Formula & Symmetry & Case & Theory & Formation energy [eV atom⁻¹] \\
\hline
Ca$_2$Bi$_2$O$_2$Se$_3$ & C2/m, #12 & - & r²SCAN & -1.65 \\
NbIr31 & Pm-3m & no spin & r²SCAN & -0.06 \\